We ran r²SCAN+D3(BJ) on a sheet of CaOBr (space group C2/m) (1 layer) and found that its hole mass (harmonic mean over directions) is 0.846 m_e.

We ran DFT-r2SCAN on TiFeGe (space group I4/mmm, tetragonal) and found that its field gradient Vzz (Ge) is 1.17 ×10²¹ V/m², its field gradient's asymmetry (Ge) is 0.00, its quadrupole coupling size (Ge) is 5.53 MHz and its highest NQR line (Ge) is 0.921 MHz.

We ran DFT-r2SCAN on a (2 1 0)-oriented rock-salt YN surface (space group Fm-3m, cubic) (YN termination above YN) and found that its outer atoms move out from slab middle (Y) is -0.11 Å and its outer atoms move out from slab middle (N) is -0.17 Å.

When NaGaNb(PO4)3 (space group R3c, rhombohedral) is calculated with DFT-r2SCAN, the electron density of states mass is 6.5 m_e, the effective density of conduction states at 300 K is 4.2e+20 per cm³, the distance to the next conduction band is 0.04 eV, the hole mass is 2.3 m_e, the hole density of states mass is 2.4 m_e and the effective density of valence states at 300 K is 9.3e+19 per cm³.